Calculated properties

Compound	Symmetry	System	Theory	Workfunction [eV]
Mn₄FeGe₃	No. 162	(21̄1̄2)-oriented surface	DFT (r2SCAN)	4.30